Computed values

Task: estimate the r2SCAN+rVV10 result for BeHCl [Cmc21].
Answer: electrons per atom (filled shells, H 1s) 1.1, band centre from the valence band top (filled shells, H 1s) -2.60 eV, electrons per atom (filled shells, Cl 3p) 5.3 and band centre from the valence band top (filled shells, Cl 3p) -2.00 eV